DFT results

With DFT-r2SCAN, we obtain for monoclinic Co2Ni2Ir5 (No. 12) an average volume of cobalt atoms by Bader partitioning of 10.1 Å^3, an average volume of nickel atoms by Bader partitioning of 10.3 Å^3 and an average volume of iridium atoms by Bader partitioning of 15.1 Å^3.

With DFT-r2SCAN, we obtain for tetragonal Sc2NbZn (No. 123) a plasma frequency of 3.81 eV, a r.m.s. Fermi speed of 3.74 ×10⁵ m/s, an interconnect figure of merit ρλ of 13.5 ×10⁻¹⁶ Ω m², a lowest free-carrier plasma energy of 3.12 eV, a ħω_p (max) of 4.12 eV and a product of resistivity and electron mean free path along the most favourable axis of 11.8 ×10⁻¹⁶ Ω m².

Calculations on holes in orthorhombic TaO(PO4) (No. 62) with HSE06+SOC yield a max. power factor/τ (T = 300 K) of 17 ×10¹⁰ W/(m K² s), a max. power factor/τ (T = 600 K) of 24 ×10¹⁰ W/(m K² s) and a max. power factor/τ (T = 900 K) of 27 ×10¹⁰ W/(m K² s).

With DFT-r2SCAN, we obtain for orthorhombic TbIr2B2 (No. 70) (remark: 4f levels left out) a computed band-gap energy of 0.00 eV.

With r2SCAN+rVV10 with HSE06 band edges, we obtain for rhombohedral MoS2(0001) covered by hexagonal Nb4AlC3(0001) (remark: this method failed a lab check: a barrier's change between two metals on one substrate) an electron barrier height of 0.55 eV and a hole barrier height of 0.86 eV.

With GAM, we obtain for rhombohedral In2Ga3As2Sb3 (No. 160) a minimum optical phonon frequency ω_min at the Γ point (imaginary modes negative) of 28.29 1/cm.

Calculations on orthorhombic VW4O12 (No. 69) with r2SCAN+U yield a net magnetic moment μ of 0.00 μ_B/atom.

With DFT-PBEsol, we obtain for cubic CeRh3 (No. 221) a net magnetic moment μ of 0.00 μ_B/atom.

With r2SCAN+rVV10, we obtain for cubic Nb(110) on a rhombohedral GeSb2Te4(0001) substrate (remark: this method failed a lab check: work of separation) a work of interfacial separation of 2.39 J/m².

With DFT-r2SCAN, we obtain for a (010) surface slab of Hf2TiIrO8 (t_film ≈ 10 Å, surface ∥ parent {110}_tet, S replacing the outermost O) an E_vac − E_F of 5.78 eV.

With DFT-r2SCAN, we obtain for Na4AlSi7ON11 (P31) a modulus of elasticity in shear of 116 GPa and an E-modulus of 289 GPa.

Calculations on Ba2GeSb2 (C2/m) with r2SCAN+rVV10 yield a real part of the dielectric function at 633 nm of 11 and an absorptive part ε_2 of the complex permittivity for 633 nm light of 15.

Calculations on Sc3Se2S (Immm) with DFT-r2SCAN yield a formation enthalpy of -1.91 eV atom⁻¹.

With DFT-r2SCAN, we obtain for Mg2Rh4AlSn (P4/mmm) a principal EFG component V_zz at the Rh site of -1.22 ×10²¹ V/m², an EFG asymmetry (Rh) of 0.45, a principal EFG component V_zz at the Al site of -0.10 ×10²¹ V/m², an EFG asymmetry (Al) of 0.00, an Al quadrupolar coupling constant C_Q (absolute value) of 0.351 MHz and a highest NQR transition frequency for Al of 0.105 MHz.

With DFT-r2SCAN, we obtain for monoclinic Li6PS5I an elastic stiffness constant C46 of -1.1 GPa.

With DFT-r2SCAN, we obtain for hexagonal Re3Pd (No. 194) a Re-5d N(E_F) per eV per Re atom of 0.36 and a Pd-4d N(E_F) per eV per Pd atom of 0.099.